Li3MgNiO2F3 in No. 129 was studied in harmonic phonons (r2SCAN, with PBEsol+U's Born charges), where its min. optical phonon freq. at Γ (DFT-r2SCAN, neg. if imag.) equals 75 1/cm, its highest zone-centre mode frequency from r²SCAN, neglecting LO–TO splitting equals 665 1/cm, its r2SCAN minimum phonon frequency ω_min over cell-doubling modes (< 0 if imaginary) equals 32 1/cm, its most negative vibrational frequency with the r2SCAN meta-GGA (0 if all frequencies are real) equals 0 1/cm, its highest r2SCAN phonon frequency equals 687 1/cm and its mean phonon wavenumber at the r²SCAN level equals 337 1/cm.

Within r2SCAN, harmonic, Sc2TcCu in No. 225 is found to have a min. optical phonon freq. at Γ (DFT-r2SCAN, neg. if imag.) of 145 1/cm, a highest zone-centre mode frequency from r²SCAN, neglecting LO–TO splitting of 261 1/cm, a r2SCAN minimum phonon frequency ω_min over cell-doubling modes (< 0 if imaginary) of 105 1/cm, a most negative vibrational frequency with the r2SCAN meta-GGA (0 if all frequencies are real) of 0 1/cm, a highest r2SCAN phonon frequency of 285 1/cm and a mean phonon wavenumber at the r²SCAN level of 171 1/cm.